1. CsC₄N₃ (P1̄): mTASK electron band mass 6.17 m₀